DFT results

According to r²SCAN, alpha-CsCl has a calculated bandgap of 5.91 eV. In the lab, CsCl (Pm-3m) shows a band gap of 8.3 eV.